formula; symmetry; system; theory; remark; result
AgInS2; R-3m; Ag vacancy; hybrid DFT (HSE06); -; "(1−/0) thermodynamic transition level above the valence band edge 0.02 eV; (1−/0) thermodynamic transition level below the conduction band edge 0.89 eV"
ZnO; F-43m; Cr on Zn's site; r²SCAN with HSE06 band edges; further charges may be stable; "(1+/2+) thermodynamic transition level above the valence band edge 1.73 eV; (1+/2+) thermodynamic transition level below the conduction band edge 0.67 eV"
ordered ZnTe₀.₅Se₀.₅; #115; F-for-Te substitution (FTe); hybrid DFT (HSE06); -; "(1−/1+) thermodynamic transition level above the valence band edge 1.39 eV; (1−/1+) thermodynamic transition level below the conduction band edge 0.60 eV"
Ca3SiO; Pnma; interstitial Ca; hybrid DFT (HSE06); further charges may be stable; "(1+/2+) thermodynamic transition level above the valence band edge 0.60 eV; (1+/2+) thermodynamic transition level below the conduction band edge 0.01 eV; (0/1+) thermodynamic transition level above the valence band edge 0.61 eV; (0/1+) thermodynamic transition level below the conduction band edge 0.00 eV"
CsSbF₆; #148; interstitial H (Hᵢ); hybrid DFT (HSE06); further charges may be stable; "(0/1+) thermodynamic transition level above the valence band edge 5.60 eV; (0/1+) thermodynamic transition level below the conduction band edge 2.25 eV; (1−/0) thermodynamic transition level above the valence band edge 5.89 eV; (1−/0) thermodynamic transition level below the conduction band edge 1.97 eV"
CdIn2GeAs4; I-42m; In on Cd's site; hybrid DFT (HSE06); -; "(0/1+) thermodynamic transition level above the valence band edge 0.47 eV; (0/1+) thermodynamic transition level below the conduction band edge 0.00 eV"
BaNb2O6; Pbam; Cl on O's site, site 4h at 0.2 0.54 0.5; DD-RSH-CAM; further charges may be stable; "(0/1+) thermodynamic transition level above the valence band edge 4.25 eV; (0/1+) thermodynamic transition level below the conduction band edge 0.88 eV"
orthorhombic MgSiN2; Pna21; C on N's site, site 4a at 0.11 0.16 0.42; r²SCAN with HSE06 band edges; -; "(0/1+) thermodynamic transition level above the valence band edge 0.87 eV; (0/1+) thermodynamic transition level below the conduction band edge 4.66 eV; (1−/0) thermodynamic transition level above the valence band edge 2.09 eV; (1−/0) thermodynamic transition level below the conduction band edge 3.44 eV"
InSbS₃; #62; interstitial S (Sᵢ); r²SCAN+rVV10 with HSE06 band edges; further charges may be stable; "(0/2+) thermodynamic transition level above the valence band edge 0.96 eV; (0/2+) thermodynamic transition level below the conduction band edge 1.18 eV; (2−/0) thermodynamic transition level above the valence band edge 2.12 eV; (2−/0) thermodynamic transition level below the conduction band edge 0.01 eV"
Cu₆BaGe₂S₈; #57; vacant Ge site (VGe), direct coordinates 0.01 0.25 0, Wyckoff symbol 4c; hybrid DFT (HSE06); further charges may be stable; "(4−/2−) thermodynamic transition level above the valence band edge 1.97 eV; (4−/2−) thermodynamic transition level below the conduction band edge 0.12 eV"
cubic InP; #216; Be-for-In substitution complexed with a N-for-P substitution (BeIn–NP); hybrid DFT (HSE06); -; "(1−/2+) thermodynamic transition level above the valence band edge 0.18 eV; (1−/2+) thermodynamic transition level below the conduction band edge 1.17 eV"
C; Fd-3m; Ge on C's site next to P on C's site; DFT (r2SCAN); at or just beyond a band edge in HSE06; (1−/0) thermodynamic transition level above the valence band edge 4.77 eV
CdSnSbP; Cc; P vacancy; r²SCAN+rVV10 with HSE06 band edges; further charges may be stable; "(1−/0) thermodynamic transition level above the valence band edge 0.07 eV; (1−/0) thermodynamic transition level below the conduction band edge 0.52 eV"
amorphous SnO2; -; Si on Sn's site, mean over sites; DFT (r2SCAN); "the same calculation in HSE06 failed its lab check; a learned potential made the glass"; (0/1+) thermodynamic transition level above the valence band edge 0.12 eV
Ba2TiOF6; Cc; Ba vacancy, site 4a at 0 0.12 0; DD-RSH-CAM; -; "(1+/2+) thermodynamic transition level above the valence band edge 2.14 eV; (1+/2+) thermodynamic transition level below the conduction band edge 6.61 eV; (0/1+) thermodynamic transition level above the valence band edge 3.59 eV; (0/1+) thermodynamic transition level below the conduction band edge 5.16 eV; (1−/0) thermodynamic transition level above the valence band edge 3.73 eV; (1−/0) thermodynamic transition level below the conduction band edge 5.02 eV"
RhSF; #156; P-for-S substitution (PS); r²SCAN+rVV10 with HSE06 band edges; -; "(0/1+) thermodynamic transition level above the valence band edge 0.36 eV; (0/1+) thermodynamic transition level below the conduction band edge 1.68 eV; (1−/0) thermodynamic transition level above the valence band edge 1.07 eV; (1−/0) thermodynamic transition level below the conduction band edge 0.98 eV"
Pt₃Ca₂O₈; #166; Cl-for-O substitution (ClO), direct coordinates 0 0 0.1, Wyckoff symbol 6c; hybrid DFT (HSE06); -; "(0/1+) thermodynamic transition level above the valence band edge 1.12 eV; (0/1+) thermodynamic transition level below the conduction band edge 1.79 eV"
In3AsSe6; P-1; interstitial Se; hybrid DFT (HSE06); -; "(0/2+) thermodynamic transition level above the valence band edge 0.37 eV; (0/2+) thermodynamic transition level below the conduction band edge 1.04 eV"
a-O-La-Si (18.2 at.% La and 18.2 at.% Si, balance O); -; Ta-for-La substitution (TaLa), mean of the individual site values; DFT (r2SCAN); "the same calculation in HSE06 failed its lab check; a learned potential made the glass"; "(1+/2+) thermodynamic transition level above the valence band edge 3.29 eV; (0/1+) thermodynamic transition level above the valence band edge 3.79 eV; (1−/0) thermodynamic transition level above the valence band edge 4.02 eV; (0/2+) thermodynamic transition level above the valence band edge 3.54 eV; (1−/1+) thermodynamic transition level above the valence band edge 3.90 eV"
MgIn2SnAs4; I-42m; V on Sn's site; r²SCAN+rVV10 with HSE06 band edges; -; "(0/1+) thermodynamic transition level above the valence band edge 0.17 eV; (0/1+) thermodynamic transition level below the conduction band edge 0.74 eV; (1−/0) thermodynamic transition level above the valence band edge 0.53 eV; (1−/0) thermodynamic transition level below the conduction band edge 0.39 eV"
ordered In₀.₈₇₅Al₀.₁₂₅As; #216; vacant As site (VAs), 16e (0.88, 0.88, 0.88); hybrid DFT (HSE06); further charges may be stable; "(1+/3+) thermodynamic transition level above the valence band edge 0.03 eV; (1+/3+) thermodynamic transition level below the conduction band edge 0.67 eV; (0/1+) thermodynamic transition level above the valence band edge 0.69 eV; (0/1+) thermodynamic transition level below the conduction band edge 0.00 eV"
wurtzite AlN; P63mc; C on N's site next to Ti on Al's site; PBE0; C_N–Ti_Al(+4) may not be converged; (1+/4+) thermodynamic transition level above the valence band edge 0.39 eV
SnAu₃P₇; #11; interstitial H (Hᵢ); r²SCAN with HSE06 band edges; -; "(0/1+) thermodynamic transition level above the valence band edge 0.46 eV; (0/1+) thermodynamic transition level below the conduction band edge 0.01 eV; (1−/0) thermodynamic transition level above the valence band edge 0.47 eV; (1−/0) thermodynamic transition level below the conduction band edge 0.00 eV"
HfAs₂O₇; #14; Si-for-As substitution (SiAs), 4e (0.28, 0.69, 0.57); hybrid DFT (HSE06); further charges may be stable; "(1−/0) thermodynamic transition level above the valence band edge 1.33 eV; (1−/0) thermodynamic transition level below the conduction band edge 4.92 eV"